Simulation summary

Ir1 Ni9 Zn2 in P4/mmm, no. 123 | r2SCAN meta-GGA | bare plasma frequency ω$_{pl}$: 4.46 eV | rms electron group velocity at E$_F$: 3.28 ×10⁵ m/s | ρ$_0$ × λ: 9.64 ×10⁻¹⁶ Ω m² | minimum unscreened plasma frequency: 3.95 eV | max. plasma freq.: 4.69 eV | electrical resistivity times electron mean free path (ρ·λ) for transport along the best axis: 8.37 ×10⁻¹⁶ Ω m²
Fe4 Mo1 Ti1 in F$\bar{4}$3m, no. 216 | r2SCAN meta-GGA | bare plasma frequency ω$_{pl}$: 3.37 eV | rms electron group velocity at E$_F$: 2.36 ×10⁵ m/s | ρ$_0$ × λ: 11.6 ×10⁻¹⁶ Ω m² | transport spin polarization: -9 %
Mg5IrAu2 in Pbam | r2SCAN meta-GGA | bare plasma frequency ω$_{pl}$: 4.41 eV | rms electron group velocity at E$_F$: 7.74 ×10⁵ m/s | ρ$_0$ × λ: 21.2 ×10⁻¹⁶ Ω m² | minimum unscreened plasma frequency: 3.86 eV | max. plasma freq.: 4.76 eV | electrical resistivity times electron mean free path (ρ·λ) for transport along the best axis: 18.5 ×10⁻¹⁶ Ω m²
Cu1 Pt1 Ti2 in P4/mmm, no. 123 | r2SCAN meta-GGA | bare plasma frequency ω$_{pl}$: 5.08 eV | rms electron group velocity at E$_F$: 4.15 ×10⁵ m/s | ρ$_0$ × λ: 8.44 ×10⁻¹⁶ Ω m² | minimum unscreened plasma frequency: 5.00 eV | max. plasma freq.: 5.26 eV | electrical resistivity times electron mean free path (ρ·λ) for transport along the best axis: 8.23 ×10⁻¹⁶ Ω m²